When Na₂Tl₃Br₅ (space group C2/m, #12) is calculated with GGA-PBEsol, the volume per atom is 31.5 Å^3/atom.

When the TeO₂ (101)–Pt (001) interface is calculated with r²SCAN+rVV10 (remark: this method failed a lab check: a work of adhesion's change between two substrates), the ideal work of separation is 1.01 J m⁻², the work of adhesion (limited to the metal's work of cohesion) is 1.01 J m⁻² and the Young–Dupré contact angle is 127 deg.

When La4MgTe7 (space group Cm) is calculated with r²SCAN+rVV10, the elastic constant C44 is 18.7 GPa, the elastic constant C55 is 15.0 GPa, the elastic constant C66 is 30.3 GPa, the elastic constant C15 is -1.8 GPa, the elastic constant C25 is 0.5 GPa and the elastic constant C35 is 2.0 GPa.

We ran r2SCAN meta-GGA on Mg₂HfZr₉ (space group P4/mmm, #123) and found that its elastic constant C11 is 121 GPa, its elastic constant C12 is 71.0 GPa, its elastic constant C13 is 64.1 GPa, its elastic constant C33 is 122 GPa, its elastic constant C44 is 52.2 GPa and its elastic constant C66 is 60.1 GPa.

We ran r²SCANh on Mn₃Sn (space group P6₃/mmc, #194) (remark: in its own antiferromagnetic order) and found that its total magnetic moment per atom is 0.00 μ_B/atom.

When Cu₂ZnSnTe₃S (space group Cm, #8) is calculated with r²SCAN+rVV10, the B0 is 60 GPa.

We ran PET-MAD-S 1.6+D3(BJ) (machine-learned potential) on Ga4P3Sb (space group Amm2) (on the lattice of In4P3Sb) and found that its softest optical mode frequency at q = 0 (negative if unstable) is 66.95 cm-1.

When the Ru_In defect (next to 4 P) in In₄NP₃ (space group Amm2, #38) (site fraction 1/16) is calculated with r2SCAN meta-GGA, the substitution energy is 0.43 eV.

When amorphous Ge34Te40Se26 is calculated with r2SCAN meta-GGA (remark: a learned potential made the glass), the DC dielectric constant is 16.674.

When Ag2MgGeS4 (space group Pmn21) is calculated with r²SCAN + spin-orbit coupling, the intrinsic carrier concentration at 900 K is 5.2e+15 cm⁻³.

We ran r2SCAN meta-GGA on Y₆PtCu₅ (space group Cmmm, #65) and found that its ε″ (interband, 0.5 eV) is 67, its ε″ (interband, 0.75 eV) is 44, its ε″ (interband, 1 eV) is 27, its ε″ (interband, 1.25 eV) is 15, its ε″ (interband, 1.5 eV) is 8.6 and its ε″ (interband, 2 eV) is 5.8.

When Ge₂CSi₅ (space group I4̄, #82) is calculated with GGA-PBEsol, the frequency of the highest optical mode at Γ in the computed cell is 691.5 cm-1 and the energy relative to the composition-weighted average of Ge₃Si₅ and C₃Si₅ in their I4̄2m forms is 50.69 meV per atom.

When Hf2FeCo (space group P4/mmm) is calculated with r2SCAN meta-GGA, the plasma frequency is 4.77 eV, the rms band velocity at the Fermi level is 5.73 ×10⁵ m/s, the bulk resistivity × electron mean free path is 12.6 ×10⁻¹⁶ Ω m², the lowest Drude plasma frequency is 4.64 eV, the largest principal value of ωp is 4.84 eV and the ρλ product along the best axis is 12.0 ×10⁻¹⁶ Ω m².

When Co₂Fe₇ (space group P3̄1m, #162) is calculated with PET-OMat-S (machine-learned potential), the E_form is 0.09 eV atom⁻¹.

We ran HSE06 + spin-orbit coupling on Ga₄SbAs₃ (space group P4̄3m, #215) and found that its S_undoped(600 K) is -362 μV/K and its S_undoped(900 K) is -230 μV/K.

We ran WC on rock-salt AlN and found that its theoretical band gap Eg is 4.48 eV. Measurements on AlN (wurtzite, P63mc) find a band gap of 6.2 eV (298 K).